Calculated properties

With r2SCAN+U, we obtain for TlNiAu2O6 in C2/c a μ_0M_s of 0.094 T.
Calculations on cubic ScMnCu4 in F-43m with DFT-r2SCAN yield an ε2 at 3 eV excluding the intraband (Drude) term of 12 and an ε2 at 5 eV excluding the intraband (Drude) term of 7.2.
With DFT-r2SCAN, we obtain for Mg7Ga in I4/mmm a D(EF) of 0.36 per eV per atom.
With PET-OMat-S (machine-learned potential), we obtain for trigonal Mg3Cu2ZnSi2 in P3m1 a VRH shear modulus G of 24.35 GPa, a Young's modulus (Voigt–Reuss–Hill average) of 64.63 GPa, an elastic stiffness c11 of 130.1 GPa, an elastic stiffness c12 of 71.74 GPa, an elastic stiffness c13 of 45.49 GPa and an elastic stiffness c33 of 54.75 GPa.
With DFT-r2SCAN, we obtain for triclinic CoTi2WN5 in P1 a D_calc of 7.10 g cm⁻³, a cohesive energy of 6.04 eV atom⁻¹ and a N(EF) of 0.06 per eV per atom.
With r2SCAN+rVV10, we obtain for triclinic KC2O4N5·2H2O in P1 an elastic tensor component C24 of 4.3 GPa, an elastic tensor component C25 of -0.7 GPa, an elastic tensor component C26 of -7.0 GPa, an elastic tensor component C34 of 11.3 GPa, an elastic tensor component C35 of 2.1 GPa and an elastic tensor component C36 of -10.7 GPa.
Calculations on the (10-10) surface of Sc2ZrN3 in P-3m1 (8.3 Å film) with optB88-vdW yield a density of states within about 0.2 eV of the Fermi energy of 0.352 states/eV per atom.
Calculations on p-type conduction in monoclinic Ba2Cu2ZrS5 in C2/m with r2SCAN with spin–orbit coupling (remark: The undoped crystal's own electrons and holes change the coefficient by 10 μV/K or more up to 10¹⁹ per cm³ at 600 K and up to 10²⁰ at 900 K, and the second set's often at heavier doping and lower temperature too. Those values, of which some even have their sign reversed, hang on the gap, and on giving electrons and holes the same relaxation time. r2SCAN usually makes a gap too narrow. HSE06 gives these bands a gap of 0.95 eV) yield a thermopower at 300 K for a doping level of 1e+18 cm⁻³ of 469 uV/K, a thermopower at 300 K for a doping level of 1e+19 cm⁻³ of 279 uV/K, a thermopower at 300 K for a doping level of 1e+20 cm⁻³ of 123 uV/K and a thermopower at 300 K for a doping level of 1e+21 cm⁻³ of 64 uV/K.
Calculations on monoclinic BaSrSn2Te4 in P2/m with PET-OMat-S (machine-learned potential) yield a volume per atom of 37.4 Å³ per atom.
With DFT-r2SCAN, we obtain for Mg2NiAu in P4/mmm an elastic tensor component C11 of 118 GPa, an elastic tensor component C12 of 79.9 GPa, an elastic tensor component C13 of 83.1 GPa, an elastic tensor component C33 of 105 GPa, an elastic tensor component C44 of 69.1 GPa and an elastic tensor component C66 of 65.5 GPa.
With DFT-r2SCAN, we obtain for trigonal Ba2Au in P-3m1 (+4.5% shear strain between [11-20] and [0001]) a minimum optical phonon frequency ω_min at the Γ point (imaginary modes negative) of 56.56 cm⁻¹.
With r2SCAN+rVV10, we obtain for tetragonal Mg4TeSe2S in P-4m2 an elastic tensor component C11 of 78.1 GPa, an elastic tensor component C12 of 29.5 GPa, an elastic tensor component C13 of 43.5 GPa, an elastic tensor component C33 of 56.2 GPa, an elastic tensor component C44 of 23.4 GPa and an elastic tensor component C66 of 11.5 GPa.
Calculations on NiRhP in P4/nmm with DFT-r2SCAN yield an average Ni Bader charge of 0.17 e, an average Rh Bader charge of 0.03 e and an average P Bader charge of -0.20 e.
With DFT-r2SCAN, we obtain for monoclinic La2Rh2Al3 in C2/m a σ_abs/V for a small spherical nanoparticle in water at λ = 400–700 nm of 18 μm²/μm³ and a σ_abs/V for a small spherical nanoparticle in water at λ = 700–1350 nm of 5.5 μm²/μm³.
With r2SCAN with HSE06 band edges, we obtain for Zr-site Ce in orthorhombic zirconia in Pca2_1 (in the growth that favours it most) (remark: further charges may be stable) an energy of defect formation with the Fermi level at the gap centre of 0.66 eV.
With r2SCAN+U, we obtain for Ba3Hf2VO9 in C2/m a density of states effective mass for electrons of 5.3 m_e, a Nc at 300 K of 3.1e+20 per cm³, an energy offset of the next same-spin conduction band of 0.01 eV, a hole effective mass mp* of 4.9 m_e, a hole DOS effective mass of 5.0 m_e and a VB effective density of states at 300 K of 2.8e+20 per cm³.